Calculated properties

AMSET without the carriers' screening of phonons (r²SCAN's bands fitted to HSE06's, with spin-orbit coupling) gives Ag$_3$Sn$_5$P$_6$ (I$\bar{4}$3m) (temperature: 600, bands: hse06, carriers: holes, doping: 19) a mobility of holes at 600 K by AMSET of 45 cm²/(V s), a mobility of holes at 600 K by AMSET along the second-best axis of 45 cm²/(V s), a share of polar phonons in the pure crystal's scattering of holes at 600 K of 86 %, a rate at which polar phonons scatter holes in the pure crystal at 600 K of 47.0 per ps, a mobility with 10¹⁹ holes per cm³ at 600 K by AMSET of 40 cm²/(V s) and a conductivity with 10¹⁹ holes per cm³ at 600 K by AMSET of 64 S/cm. AMSET without the carriers' screening of phonons (r²SCAN's bands fitted to HSE06's, with spin-orbit coupling) gives Sr$_2$SiS$_4$ (P2$_1$/m) a mobility of holes at 600 K by AMSET of 1 cm²/(V s), a peak power factor with holes at 600 K by AMSET of 2.3 μW/(cm K²), a Seebeck coefficient with 10¹⁹ holes per cm³ at 600 K by AMSET of 480 μV/K, a peak figure of merit with holes at 600 K for an assumed lattice of 0.12, a mobility of holes at 600 K by AMSET along the second-best axis of 0.0 cm²/(V s) and a rate at which polar phonons scatter holes in the pure crystal at 600 K of 1095.1 per ps.